Simulation summary

PBEsol+DMFT run on tetragonal NbSiAs [#129] finished: linear specific heat coefficient γ = 1.482 mJ/(mol K²)
r2SCAN meta-GGA run on orthorhombic PtNiSc2 [#38] finished: energy above the ground-state hull = 41 meV per atom, cohesive energy Ec = 5.46 eV/atom, density of states at the Fermi level = 0.74 per eV per atom, band-structure Sommerfeld coefficient γ_band = 6.96 mJ/(mol K²), density = 8.09 g cm⁻³, formation energy per atom including spin-orbit coupling = -0.857 eV/atom
r2SCAN meta-GGA run on hexagonal Y4N3S [#194] finished: energy above the ground-state hull = 7 meV per atom, cohesive energy Ec = 6.26 eV/atom, density of states at the Fermi level = 0.16 per eV per atom, band-structure Sommerfeld coefficient γ_band = 2.96 mJ/(mol K²), density = 5.50 g cm⁻³
PBEsol+DMFT run on cubic V12AsP3 [#202] finished: linear specific heat coefficient γ = 20.51 mJ/(mol K²)
r2SCAN meta-GGA run on Ca2Ni3Ge [R-3m] finished: energy above the ground-state hull = 64 meV per atom, cohesive energy Ec = 3.98 eV/atom, density of states at the Fermi level = 0.56 per eV per atom, band-structure Sommerfeld coefficient γ_band = 7.86 mJ/(mol K²), density = 5.72 g cm⁻³
r2SCAN meta-GGA run on cubic InCuPtHf [#216] finished: energy above the ground-state hull = 38 meV per atom, cohesive energy Ec = 5.21 eV/atom, density of states at the Fermi level = 0.34 per eV per atom, band-structure Sommerfeld coefficient γ_band = 3.20 mJ/(mol K²), density = 13.51 g cm⁻³, formation energy per atom including spin-orbit coupling = -0.617 eV/atom
r2SCAN meta-GGA run on tetragonal In4CuRh3 [#139] finished: energy above the ground-state hull = 77 meV per atom, cohesive energy Ec = 4.08 eV/atom, density of states at the Fermi level = 0.42 per eV per atom, band-structure Sommerfeld coefficient γ_band = 8.00 mJ/(mol K²), density = 10.45 g cm⁻³
r2SCAN meta-GGA run on Y2Ir4ZnSn3 [P-4m2] finished: energy above the ground-state hull = 106 meV per atom, cohesive energy Ec = 5.36 eV/atom, density of states at the Fermi level = 0.54 per eV per atom, band-structure Sommerfeld coefficient γ_band = 12.8 mJ/(mol K²), density = 11.25 g cm⁻³, formation energy per atom including spin-orbit coupling = -0.540 eV/atom